## hexagonal PtSb(10-10)/tetragonal BaWO4(001) junction
r2SCAN+rVV10 results
remark: this method failed a lab check: work of separation
work of separation: 0.274 J/m²